- Cr5Ge3 (#140), dilute Ga impurity: DFT-r2SCAN (remark: it replaces Ge) enthalpy of solution at saturation -0.03 eV, volume change -1.1 Å³ per solute atom